DFT results

r2SCAN gives the (110) surface of Ti4CrCuGe5 [I222] a surface energy of 1.2 J/m2.

HSE06 predicts that C4H3BF2LiNO4 [Pnma] has a calculated band gap of 5.7 eV.